DFT results

(111) Cr2GeS4 surface (Fd-3m), terminated by half a plane of Cr, with Ge beneath / r2SCAN / m_loc of the uppermost Cr sites 3.32 μ_B